Within DFT-r2SCAN, GaMo2TiC2 (#194) is found to have an energy above the convex hull of 0.0 meV atom⁻¹, an energy of cohesion of 6.16 eV per atom, a N(EF) of 0.43 per eV per atom, a band value of the electronic specific heat coefficient of 6.12 mJ/(mol K²) and a D_calc of 7.68 g/cm³.